We ran r2SCAN+DMFT at 600 K with no U on the anions on LiCa2NiN2 in P42/mnm and found that its photon energy at which an insulator's absorption reaches 5 per μm by DMFT is 1.6 eV, its solar absorptance of an insulator's 200 nm film by DMFT is 69 %, its absorption coefficient at 5000 nm by DMFT is 0.0 per μm and its reflectance at 5000 nm by DMFT is 23 %. We ran DFT (r2SCAN) on CaZnOS in P63mc and found that its shear modulus is 38 GPa and its Young's modulus is 98 GPa. When neutral V_Ba in BaLaPd2As2 in #164 (vs. pure elements, 24 atoms/cell) is calculated with SevenNet-0 (machine-learned potential), the formation energy is 3.24 eV. When low-temperature clinopyroxene LiVSi2O6 is calculated with r2SCAN+U, the shear modulus is 75.5 GPa, the Young's modulus is 182 GPa, the Poisson ratio is 0.21, the density is 3.38 g/cm³, the hydrostatic bulk modulus is 99.6 GPa and the universal anisotropy index is 0.45. We ran DFT (r2SCAN) on AgZn in Cmmm and found that its electrons per atom (filled shells, Ag 4d) is 9.9, its band centre from the Fermi level (filled shells, Ag 4d) is -5.36 eV, its electrons per atom (filled shells, Zn 3d) is 10 and its band centre from the Fermi level (filled shells, Zn 3d) is -7.82 eV. When TiRh5 in Cmmm is calculated with DFT (r2SCAN), the volume is 13.9 Å³/atom. We ran r2SCAN+rVV10 on Sr2BiInS5 in Cmc21 and found that its elastic constant (C44) is 25.5 GPa, its elastic constant (C55) is 37.4 GPa and its elastic constant (C66) is 27.0 GPa. We ran DFT (r2SCAN) on SrNb2F11 in #72 and found that its formation energy is -3.53 eV/atom.